formula & space group & method & visible light transmittance of a 10 nm film [%] & spectral width of the indefinite-permittivity range [eV] & interband ε2 averaged over 800–2500 nm \\
\hline
ordered LaMg0.75Zn0.25 & #123 & r2SCAN meta-GGA & 26 & 0.00 & 34 \\
C2CsO6Tl2 & #2 & r2SCAN meta-GGA & 86 & 0.60 & 1.2 \\